{"formula": "Tl2NiGeO5", "sg": "C2/m, monoclinic", "xc": "r2SCAN+U", "remark": "the magnetic order is undecided", "magnetic moment per formula unit [μB]": 0.00}
{"formula": "RbTlRe2O8", "sg": "I-4, tetragonal", "xc": "r2SCAN+rVV10", "magnetic moment per formula unit [μB]": 0.00}